DFT results

| Compound | Space group | Theory | Result |
|---|---|---|---|
| tetragonal Sn$_{2}$CuPd$_{9}$ | P4/mmm | r²SCAN | unit cell volume (12 atoms) 185.8 Å³ |
| monoclinic MoSnO$_{5}$ | P2$_{1}$/m | rev-vdW-DF2 | unit cell volume 177.1 Å³; number of atoms in the cell 14 |